Computed values

orthorhombic VGa (Cmcm) was studied in r2SCAN meta-GGA, where its cell volume per atom equals 13.9 Å3/atom.
BClBrI (P21/m) was studied in DD-RSH-CAM+SOC, where its calculated smallest valence-to-conduction band gap at the same k-point equals 6.511 eV.
Within PET-OMat-S (machine-learned potential), orthorhombic Nb2AgAuIn2 (Amm2) is found to have a NbAuIn–NbAgIn mixing energy (P63/mmc endmembers as reference) of 0.848 meV atom⁻¹.
Within r2SCAN meta-GGA, hexagonal Nb4InSiC2 (P-6m2) is found to have a main component V_zz of the EFG tensor at C of -0.01 ×10²¹ V/m².